Calculated properties

Q: What does r2SCAN and r2SCAN+rVV10 give for BiTeI (P3m1) (remark: signs depend on the cell's orientation)?
A: The lattice-mediated part of the Pockels coefficient r51 is 6.49 pm/V, the lattice-mediated part of the Pockels coefficient r33 is -5.79 pm/V, the lattice-mediated part of the Pockels coefficient r22 is 4.53 pm/V and the lattice-mediated part of the Pockels coefficient r13 is -0.87 pm/V.

Q: What does DFT (r2SCAN) give for HfTe₅ (hafnium pentatelluride) (No. 63) (wavelength: 633, thickness: 10) (remark: only rough, in a semimetal)?
A: The second-highest principal plasma energy divided by the highest is 0.99.

Q: What does DFT (r2SCAN) give for Y₂AgAl₃ (No. 8)?
A: The d ln M/d ln V is -0.15 and the bulk modulus −V(∂P/∂V) is 80.0 GPa.

Task: estimate the DFT (r2SCAN) result for C36 TiCr₂ (No. 194).
Answer: number of 3d electrons per titanium atom in filled states 2.8, centroid of the occupied Ti 3d PDOS (E_F = 0) -1.39 eV, number of 3d electrons per chromium atom in filled states 5.2 and centroid of the occupied Cr 3d PDOS (E_F = 0) -1.77 eV